Computed values

Ga5Al3As8 (P-4) by DFT-r2SCAN → magnetic moment 0.00 μB/formula unit
HfTeSe (P3m1) by r2SCAN+rVV10 → magnetic moment 0.00 μB/formula unit
IrSn4 (I41/acd) by DFT-PBE → magnetic moment 0.00 μB/formula unit
CsAgRuCl6 (P312) by HLE17 (remark: another spin order may be lower) → magnetic moment 2.00 μB/formula unit
Zr3O2 (Imm2) by DFT-r2SCAN → magnetic moment 0.00 μB/formula unit
VPt2Se3Te3 (Cm) by DFT-HSE06 (remark: another spin order may be lower) → magnetic moment 1.86 μB/formula unit
AgMn3CrSe5 (P3m1) by DFT-r2SCAN → magnetic moment 0.00 μB/formula unit
MoCo2Al (Fm-3m) by TM → magnetic moment 2.93 μB/formula unit
tetragonal SRO (I4/mcm) by DFT-PBEsol → magnetic moment 1.59 μB/formula unit
TiNbVSn (F-43m) by DFT-r2SCAN (remark: doubtful) → magnetic moment 0.01 μB/formula unit
NaInO (C2/m) by optB86b-vdW → magnetic moment 0.00 μB/formula unit
ReCrO3F2 (P21/m) by DFT-r2SCAN (remark: another spin order may be lower) → magnetic moment 3.00 μB/formula unit